Simulation summary

* NOBr in P21/c: r2SCAN+rVV10 shifted to the HSE06 gap theoretical absorption threshold measured from the band-gap energy 0.08 eV, direct-transition absorption onset at α = 10 × 10⁴ cm⁻¹ 2.47 eV, α_direct at λ = 589 nm 0.00 per μm, ideal PCE at 0.5 μm absorber thickness (direct transitions only) 13.5 %
* hexagonal thulium manganite in P63cm, No. 185: r2SCAN+U shifted to the HSE06 gap (remark: 4f levels left out) theoretical absorption threshold measured from the band-gap energy 0.01 eV, direct-transition absorption onset at α = 10 × 10⁴ cm⁻¹ 4.06 eV, α_direct at λ = 589 nm 0.00 per μm, ideal PCE at 0.5 μm absorber thickness (direct transitions only) 9.3 %
* RbAs in P212121, No. 19: r2SCAN+rVV10 shifted to the HSE06 gap theoretical absorption threshold measured from the band-gap energy 0.02 eV, direct-transition absorption onset at α = 10 × 10⁴ cm⁻¹ 1.83 eV, α_direct at λ = 589 nm 9.7 per μm, ideal PCE at 0.5 μm absorber thickness (direct transitions only) 32.3 %
* RbAsS3 in P21: r2SCAN+rVV10 shifted to the HSE06 gap theoretical absorption threshold measured from the band-gap energy 0.03 eV, direct-transition absorption onset at α = 10 × 10⁴ cm⁻¹ 3.08 eV, α_direct at λ = 589 nm 0.00 per μm, ideal PCE at 0.5 μm absorber thickness (direct transitions only) 7.6 %
* double perovskite Ca3OsO6: r2SCAN shifted to the HSE06 gap theoretical absorption threshold measured from the band-gap energy 0.09 eV, direct-transition absorption onset at α = 10 × 10⁴ cm⁻¹ 1.45 eV, ideal PCE at 0.5 μm absorber thickness (direct transitions only) 26.2 %
* K2C4O2S2·2H2O in P21/c, No. 14: r2SCAN+rVV10 shifted to the HSE06 gap theoretical absorption threshold measured from the band-gap energy 0.00 eV, direct-transition absorption onset at α = 10 × 10⁴ cm⁻¹ 2.06 eV, ideal PCE at 0.5 μm absorber thickness (direct transitions only) 22.8 %
* PbGeI4 in C2/m: r2SCAN shifted to the HSE06 gap+SOC theoretical absorption threshold measured from the band-gap energy 0.06 eV, direct-transition absorption onset at α = 10 × 10⁴ cm⁻¹ 2.82 eV, α_direct at λ = 589 nm 0.00 per μm, ideal PCE at 0.5 μm absorber thickness (direct transitions only) 15.4 %
* Sc6TcO12 in R-3, No. 148: r2SCAN shifted to the HSE06 gap theoretical absorption threshold measured from the band-gap energy 0.03 eV, direct-transition absorption onset at α = 10 × 10⁴ cm⁻¹ 3.26 eV, α_direct at λ = 589 nm 0.00 per μm, ideal PCE at 0.5 μm absorber thickness (direct transitions only) 9.8 %
* LiBr3 in R-3m, No. 166: r2SCAN+rVV10 shifted to the HSE06 gap theoretical absorption threshold measured from the band-gap energy 0.40 eV, direct-transition absorption onset at α = 10 × 10⁴ cm⁻¹ 3.18 eV, α_direct at λ = 589 nm 0.00 per μm, ideal PCE at 0.5 μm absorber thickness (direct transitions only) 9.7 %
* Fe5O7F3 in Pmn21: r2SCAN+U shifted to the HSE06 gap theoretical absorption threshold measured from the band-gap energy 0.17 eV, direct-transition absorption onset at α = 10 × 10⁴ cm⁻¹ 1.65 eV, α_direct at λ = 589 nm 28 per μm, ideal PCE at 0.5 μm absorber thickness (direct transitions only) 29.0 %
* Na4Pd3O8 in R-3m, No. 166: r2SCAN shifted to the HSE06 gap theoretical absorption threshold measured from the band-gap energy 0.08 eV, direct-transition absorption onset at α = 10 × 10⁴ cm⁻¹ 3.77 eV, α_direct at λ = 589 nm 0.00 per μm, ideal PCE at 0.5 μm absorber thickness (direct transitions only) 8.6 %
* K2LiLuSb2 in Ibam, No. 72: r2SCAN+rVV10 shifted to the HSE06 gap theoretical absorption threshold measured from the band-gap energy 0.59 eV, direct-transition absorption onset at α = 10 × 10⁴ cm⁻¹ 2.48 eV, α_direct at λ = 589 nm 0.46 per μm, ideal PCE at 0.5 μm absorber thickness (direct transitions only) 17.2 %